First-principles data

Task: estimate the r²SCAN+rVV10 result for Cs3La2BiSe6 in C2/m, #12.
Answer: average QTAIM charge of Cs 0.77 e, average QTAIM charge of La 1.86 e, average QTAIM charge of Bi 1.20 e and average QTAIM charge of Se -1.21 e

Task: estimate the r²SCAN result for recoil-free γ-ray resonance absorption by neptunium-237 in TlPb2NpO8 in Cmmm, #65.
Answer: neptunium isomer shift referenced to NpAl2 -59 mm/s

Task: estimate the r²SCAN+U result for BaNi(SeO4)2 in R-3, #148.
Answer: Nv at 300 K 4.1e+20 per cm³, separation of the two highest valence bands in the VBM spin channel 0.00 eV and absolute energy difference between the majority- and minority-spin VBMs 0.20 eV

Q: What does HSE06 give for Ga3AlN4 in Pm?
A: The HSE06 bulk modulus is 202 GPa, the elastic shear modulus μ at the HSE06 level is 119 GPa and the Young's modulus calculated with HSE06 is 299 GPa.

Q: What does r²SCAN give for CaZnGe in P-6m2, #187?
A: The shear modulus is 41.2 GPa, the modulus of elasticity in tension is 99.3 GPa, the Poisson's ratio σ is 0.21, the density ρ is 4.52 g/cc, the bulk modulus B is 52.7 GPa and the universal elastic anisotropy index is 0.79.

Q: What does r²SCAN give for YScGe2O7 in C2, #5?
A: The C46 is 29.2 GPa.

Task: estimate the r²SCAN result for La3MnInS7 in P63, #173.
Answer: separation of the two highest valence bands in the VBM spin channel 0.00 eV

Task: estimate the r²SCAN result for BiWN3 in R3c, #161 (remark: doubtful: the cell is unstable against strain in DFT).
Answer: elastic constant C11 313.6 GPa, elastic constant C12 134.6 GPa, elastic constant C13 52.70 GPa, elastic constant C33 180.9 GPa and elastic constant C44 -308.0 GPa

Q: What does r²SCAN with HSE06 band edges give for H at an interstitial site in clinopyroxene zinc metasilicate?
A: The transition level (+/-) above Ev is 4.36 eV and the transition level (+/-) below Ec is 1.19 eV.

Q: What does r²SCAN+U give for Li2Mn2CrO6 in P21?
A: The ΔE_hull is 73 meV/atom and the density ρ is 4.13 g/cc.

Q: What does r²SCAN give for Li2Fe2Ru2O9 in P-3c1, #165?
A: The volume per atom is 10 A^3/atom.

Task: estimate the r²SCAN+rVV10 result for C12H20Cl2PtS2 in P21/c, #14.
Answer: ΔE_hull 73 meV/atom, energy of cohesion 4.35 eV atom⁻¹, density ρ 2.27 g/cc and energy of formation including the spin-orbit interaction -0.186 eV atom⁻¹

Task: estimate the r²SCAN result for FePt2 in Cmcm.
Answer: iron 3d density of states at the Fermi energy per eV per iron atom 0.62 and platinum 5d density of states at the Fermi energy per eV per platinum atom 0.34

Task: estimate the r²SCAN and r²SCAN+rVV10 result for ZnGa2Te2S2 in P1, #1 (remark: signs depend on the cell's orientation).
Answer: linear electrooptic coefficient r52 (electronic only) 3.52 pm/V, linear electrooptic coefficient r63 (electronic only) 3.66 pm/V, linear electrooptic coefficient r41 (electronic only) 3.29 pm/V, linear electrooptic coefficient r43 (electronic only) 1.33 pm/V, linear electrooptic coefficient r32 (electronic only) 1.24 pm/V and linear electrooptic coefficient r22 (electronic only) 0.86 pm/V

Task: estimate the HSE06 result for an Al-on-Si substitution in Ge3SiO8 in P3221, #154 (remark: further charges may be stable).
Answer: ZPL energy for electron capture by the 0 charge state 4.48 eV, reorganization energy for electron capture by the q = 0 defect 1.25 eV, mean phonon energy ħω for electron capture at q = 0 73 meV, Huang–Rhys factor (lower bound) for electron capture in the 0 charge state 17.1, classical electron capture barrier for charge state 0 2.09 eV and photoluminescence peak energy for radiative recombination of a conduction-band electron with the defect in charge state 0 3.23 eV

Task: estimate the SCAN+rVV10 result for BaSr2Ca2O5 in C2/m, #12 (remark: doubtful).
Answer: orientationally averaged effective hole mass (harmonic average) 0.932 m_0